orthorhombic Zn2HfO4 [Pmn2_1, #31] was studied in r2SCAN meta-GGA, where its cell volume equals 847.7 Å³, its number of atoms in the cell equals 70 and its volume per atom equals 12.11 Å³. rhombohedral MgHfBi2 [R-3m, #166] was studied in DFT-LDA, where its cell volume (hexagonal axes) equals 310.9 Å³, its number of atoms in the cell equals 12 and its volume per atom equals 25.91 Å³. Within r2SCAN meta-GGA, hexagonal TaMoC2 [P6_3/mmc, #194] is found to have a cell volume of 87.76 Å³, a number of formula units Z of 2 and a volume per atom of 10.97 Å³. Within BEEF-vdW, 1T-SiTe2 [P-3m1] is found to have a cell volume of 88.21 Å³, a number of formula units Z of 1 and a volume per atom of 29.40 Å³.